With EAM (force field), we obtain for trigonal Co2Pt7 (No. 162) a unit cell volume of 126.9 Å³ and a number of formula units Z of 1. With r2SCAN, we obtain for orthorhombic Pd4Pt2Ge3 (No. 38) a unit-cell volume (18 atoms) of 274.4 Å³. With r2SCAN, we obtain for monoclinic ScTi8O6 (No. 10) a unit cell volume of 184.2 Å³ and a number of atoms in the cell of 15. With r2SCAN, we obtain for HfNiP (Pnma) a volume of the conventional unit cell (Z = 4) of 164.4 Å³. Calculations on stibnite Sb2S3 (Pnma) with rVV10 yield a unit-cell volume of 509.6 Å³, a number of atoms in the cell of 20 and a volume per atom of 25.48 Å³. With rVV10, we obtain for La4Te3SeS2 (Pm) a conventional cell volume (10 atoms) of 350.2 Å³ and a volume per atom of 35.02 Å³. With r2SCAN, we obtain for hexagonal MnRhP (No. 189) a volume of the unit cell (Z = 3) of 120.2 Å³. Calculations on monoclinic ZnWSe4 (No. 13) with PBEsol yield a volume of the unit cell (Z = 2) of 262.3 Å³ and a volume per atom of 21.86 Å³. Calculations on orthorhombic RbCu2I3 (No. 63) with r2SCAN+rVV10 yield a unit cell volume (24 atoms) of 793.7 Å³. Calculations on hexagonal Pt3Tl2Pb (No. 191) with r2SCAN+rVV10 yield a cell volume of 131.1 Å³, a number of formula units Z of 1 and a volume per atom of 21.85 Å³. Calculations on CdSn2Te3 (P-3m1) with WC yield a cell volume of 180.5 Å³, a number of atoms in the cell of 6 and a volume per atom of 30.09 Å³. With r2SCAN, we obtain for monoclinic Ru2SeS3 (No. 4) a volume of the conventional unit cell of 187.3 Å³ and a number of atoms in the cell of 12.